Computed values

Formula	Space group	System	Method	Remark	Result
triclinic magnesium iron niobium oxide (MgFe2NbO6)	P1	-	r2SCAN+U	-	elastic constant (C44) 63.9 GPa; elastic constant (C55) 69.3 GPa; elastic constant (C66) 79.6 GPa; elastic constant (C14) -6.3 GPa; elastic constant (C15) -15.2 GPa; elastic constant (C16) 2.7 GPa
monoclinic calcium molybdenum nitride (CaMoN3)	C2/m	-	DFT-r2SCAN	-	vibrational free energy (50 K) 73 meV/atom; vibrational free energy (100 K) 72 meV/atom; vibrational free energy (200 K) 64 meV/atom; vibrational free energy (298 K) 48 meV/atom; vibrational free energy (600 K) -33 meV/atom; vibrational free energy (1000 K) -196 meV/atom
trigonal lanthanum gallium silicide (LaGaSi)	P3m1	-	DFT-r2SCAN	-	resistivity times mean free path along worst axis 38.3 ×10⁻¹⁶ Ω m²
Sr2CoTaO6	Fm-3m	electrons	r2SCAN+U + spin-orbit coupling	-	Seebeck coefficient at 300 K (doping 1e+18 per cm³) -670 μV/K; Seebeck coefficient at 300 K (doping 1e+19 per cm³) -472 μV/K; Seebeck coefficient at 300 K (doping 1e+20 per cm³) -273 μV/K; Seebeck coefficient at 300 K (doping 1e+21 per cm³) -85 μV/K
orthorhombic intermetallic LaMg6Ni6	Immm	-	DFT-r2SCAN	-	interband ε2 (0.5 eV) 109; interband ε2 (0.75 eV) 58; interband ε2 (1 eV) 41; interband ε2 (1.25 eV) 31; interband ε2 (1.5 eV) 28; interband ε2 (2 eV) 15
tetragonal intermetallic YZrSn	P4/nmm	-	DFT-r2SCAN	-	colour CIELAB (L*) 77; colour CIELAB (a*) -4; colour CIELAB (b*) 3; colour CIELAB (C*) 5
monoclinic intermetallic Ag8InSn2	C2/m	-	DFT-r2SCAN	-	electrons per atom (filled shells, Sn 5s) 1.7; band centre from the Fermi level (filled shells, Sn 5s) -7.46 eV; electrons per atom (filled shells, Sn 5p) 3.1; band centre from the Fermi level (filled shells, Sn 5p) -3.04 eV
Ca3ZnAl4	Pmmn	-	DFT-r2SCAN	-	wavelength (dip in reflectance) 440 nm; reflectance (dip in reflectance) 52 %
monoclinic sodium gold cobalt oxide (Na2AuCoO4)	Pm	+2% (100) biaxial strain	DFT-PBEsol	doubtful	hole mass (harmonic mean over directions) 4.504 m_e
LaPdHg	P-62m	-	DFT-r2SCAN	-	volume 24 Å³/atom
tetragonal intermetallic HfPtPdZn	I-4m2	-	DFT-HSE06	-	lowest optical phonon at the zone centre (negative if imaginary) 105.9 cm⁻¹
rhombohedral strontium tungsten oxide (Sr3W2O9)	R-3c	negative charge carriers (e⁻)	HSE06 + spin-orbit coupling	The electrons are so heavy that they may hop rather than move in bands, which the calculation assumes	highest power factor over relaxation time (300 K) 12 ×10¹⁰ W/(m K² s); highest power factor over relaxation time (600 K) 12 ×10¹⁰ W/(m K² s); highest power factor over relaxation time (900 K) 13 ×10¹⁰ W/(m K² s)
Ir2AgZn9	P4/mmm	-	DFT-r2SCAN	-	states at the Fermi level 0.27 per eV per atom
monoclinic bismuth ruthenium manganese oxide (Bi3RuMn2O9)	C2/m	-	DFT-r2SCAN	-	mean distance from the Mn site to its 6 nearest neighbours 1.978 Å
tetragonal niobium vanadium technetium oxide (Nb17V6Tc8O16)	P4mm	-	DFT-r2SCAN	-	theoretical band gap 0.0 eV
tetragonal ruthenium niobium oxide (RuNbO4)	I41md	(110) face, terminated by 2 O, with RuNb beneath	DFT-r2SCAN	-	moment within spheres of topmost atoms (Ru) 0.70 μB
tetragonal strontium indium tantalum oxide (Sr2InTaO6)	I4/m	positive charge carriers (holes)	HSE06 + spin-orbit coupling	-	Seebeck coefficient at 600 K (doping 1e+18 per cm³) 849 μV/K; Seebeck coefficient at 600 K (doping 1e+19 per cm³) 651 μV/K; Seebeck coefficient at 600 K (doping 1e+20 per cm³) 453 μV/K; Seebeck coefficient at 600 K (doping 1e+21 per cm³) 256 μV/K
MgRuBi	P4/nmm	-	DFT-r2SCAN	-	resistivity times mean free path along worst axis 25.0 ×10⁻¹⁶ Ω m²
rhombohedral ordered Cd0.25Zn0.75S0.75Se0.25	R3m	-	Stillinger-Weber (force field)	-	lowest optical phonon at the zone centre (negative if imaginary) 61.43 cm⁻¹
tetragonal La2GeH2	I4/mmm	neutral lanthanum monovacancy (VLa), at the La-rich extreme	DFT-r2SCAN	-	formation energy 3.2 eV
tetragonal intermetallic Ti2Cu3	I4/mmm	-1% (001) biaxial strain	DFT-HSE06	-	theoretical band gap 0.0 eV
hexagonal Zr3Hf3GeSb2	P-62m	-	DFT-r2SCAN	-	shear modulus 67.9 GPa; Young's modulus 173 GPa; Poisson ratio 0.27; density 9.71 g/cm³; hydrostatic bulk modulus 128 GPa; universal anisotropy index 0.04
tetragonal Cu3EuPb2Sr2O8	P4/mmm	-	r2SCAN shifted to the HSE06 gap	-	theoretical onset above band gap 0.00 eV; onset of direct absorption at 10 per μm 2.14 eV; direct absorption at 589 nm 4.0 per μm; efficiency of an ideal solar cell 0.5 μm thick by direct absorption 23.4 %
PtIn	P63/mmc	-	DFT-r2SCAN	-	width of hyperbolic range 0.00 eV; mean interband ε2 from 800 to 2500 nm 11